Q: What does r²SCAN give for tetragonal CuZnSi4O10 in P4/ncc?
A: The nearest-neighbour bond length d(Si–O) is 1.61 Å, the nearest-neighbour bond length d(Cu–O) is 1.97 Å and the nearest-neighbour bond length d(Zn–O) is 2.10 Å.

Q: What does Boltzmann equation in the hybrid HSE06 give for Be2PbGeAs4 in I-4 (temperature: 300)?
A: The mean phonon thermal conductivity at room temperature from Boltzmann transport with the HSE06 hybrid functional is 22.04 W/(m·K), the lowest directional lattice thermal conductivity at room temperature from the Boltzmann transport equation with HSE06 is 18.74 W/(m·K), the ratio of maximum to minimum directional lattice thermal conductivity at room temperature from the Boltzmann transport equation with HSE06 is 1.26, the mean ratio of phonon linewidth to phonon frequency at room temperature from the Boltzmann equation with HSE06 force constants is 0.37 % and the relative coherence contribution to the lattice thermal conductivity at room temperature (BTE, HSE06) is 0.22 %.